1. Ni3ZrS3 in R-3: HSE06 largest magnitude of the magnetisation integrated over one Ni-centred atomic sphere 0.73 Bohr magnetons
2. SiGe in F-43m, diffusion of interstitial He, ordered zinc-blende, q = 0: HSE06 ΔE_m for 3D migration 0.70 eV